Simulation summary

AgSc<sub>5</sub>S<sub>8</sub> in No. 216 by r2SCAN => volume 22.1 Å³ per atom
MoNiGe in No. 62 by r2SCAN => permittivity at 633 nm (ε1) 4.1, permittivity at 633 nm (ε2) 26
double perovskite NiMnIn<sub>2</sub>O<sub>6</sub>, at 300 K by r2SCAN+U => median free path (heat carriers) 33 nm, median speed (heat carriers) 3.2 km/s, median lifetime (heat carriers) 7.7 ps
Hf<sub>2</sub>WB<sub>6</sub> in No. 191 by r2SCAN => interband ε2 (0.5 eV) 62, interband ε2 (0.75 eV) 38, interband ε2 (1 eV) 27, interband ε2 (1.25 eV) 25, interband ε2 (1.5 eV) 19, interband ε2 (2 eV) 12
Pr<sub>9</sub>Ga<sub>4</sub> in No. 87 by r2SCAN => plasma frequency 1.89 eV, rms Fermi velocity 2.29 ×10⁵ m/s, resistivity times mean free path 33.9 ×10⁻¹⁶ Ω m², lowest plasma frequency 1.60 eV, highest plasma frequency 2.02 eV, resistivity times mean free path along best axis 30.7 ×10⁻¹⁶ Ω m²
AgSe in No. 61, temperature: 300, bands: hse06, carriers: holes, doping: 19 by perturbation theory (r2SCAN) => electronic permittivity, as AMSET was given it 10.0
V<sub>5</sub>Cu in No. 65 by PET-MAD-S 1.6 (machine-learned potential) => lowest optical phonon at the zone centre (negative if imaginary) 128.9 cm⁻¹
WMoO<sub>6</sub> in No. 215 by HSE06 => energy of formation -1.99 eV per atom
CuZn<sub>2</sub>(PO<sub>4</sub>)<sub>2</sub> in No. 2, at 600 K by r2SCAN => frequency below which heat is carried (50%) 61 cm-1, frequency below which heat is carried (90%) 181 cm-1
(100)-oriented Ca<sub>3</sub>YV<sub>4</sub>O<sub>12</sub> surface in No. 6, terminated by 2 O over O by r2SCAN => work function 3.64 eV
AuTa<sub>2</sub>F<sub>12</sub> in No. 2 by r2SCAN+rVV10 => bulk modulus 18 GPa
Ga<sub>3</sub>AlP<sub>2</sub>Sb<sub>2</sub> in No. 35, +3% uniaxial strain along [001] by rVV10+SOC => energy relative to the unstrained cell 4.920 meV/atom, uniaxial stress, positive in tension 2.106 GPa